Simulation summary

## orthorhombic NiRuSc in Imma, no. 74
DFT (r2SCAN) results
volume: 14.8 Å³ per atom

## hexagonal GaSb$_{2}$Sc$_{6}$ in P$\bar{6}$2m, no. 189, recoil-free γ-ray resonance absorption by antimony-121
DFT (r2SCAN) results
isomer shift against InSb (Sb): 1.92 mm/s
quadrupole coupling (Sb): -0.61 mm/s
field gradient Vzz (Sb): 1.40 ×10²¹ V/m²
field gradient's asymmetry (Sb): 0.00

## monoclinic Ba$_{5}$Ge$_{4}$ in C2/m, no. 12
DFT (r2SCAN) results
formation energy: -0.66 eV per atom

## orthorhombic In$_{2}$La$_{3}$Pd$_{3}$Sn in Amm2, no. 38
DFT (r2SCAN) results
states at the Fermi level per eV per atom of its element (Sn 5p): 0.53

## triclinic F$_{8}$Pb$_{2}$Re in P$\bar{1}$, no. 2
r2SCAN+rVV10 shifted to the HSE06 gap results
onset of direct absorption at 1 per μm: 4.08 eV
calculated onset above band gap: 0.11 eV
onset of direct absorption at 10 per μm: 6.41 eV
direct absorption at 589 nm: 0.00 per μm
efficiency of an ideal solar cell 0.5 μm thick by direct absorption: 0.0 %

## orthorhombic FeLaMnO$_{6}$Sr in Pmma, no. 51
hybrid DFT (HSE06) results
calculated band gap: 1.92 eV

## orthorhombic KNa$_{2}$P in Immm, no. 71
DFT-LDA results
calculated band gap: 1.14 eV

## tetragonal Cd$_{2}$P$_{4}$SiSn in I$\bar{4}$, no. 82, As$_{\mathrm{Sn}}$ defect
r2SCAN, against HSE06's band edges results
defect's donor level, below the conduction-band bottom: 0.80 eV
defect's acceptor level, above the valence-band top: 1.53 eV
defect's deepest level, from the nearer band edge: 0.80 eV
peak of the defect's emission: 0.96 eV
defect's classical barrier to capture: 1.15 eV